| Formula | Space group | Functional | Result |
|---|---|---|---|
| Heusler HfRu2Sn | Fm-3m, no. 225 | PET-OMat-S (machine-learned potential) | cell volume 267.2 Å³; number of atoms in the cell 16; volume per atom 16.70 Å³ |
| Sc2TaN3 | P63/mmc, no. 194 | r²SCAN | cell volume (Z = 2) 130.6 Å³ |